formula  symmetry  method  phonon MFP at 50% of cumulative κL at 300 K from the HSE06 Boltzmann transport equation [nm]  4ph share of the total scattering rate of heat-carrying phonons at 300 K (HSE06 phonon BTE) [%]
CoNiLiF6  P4_2nm, No. 102  DFT-HSE06  16.6  7.9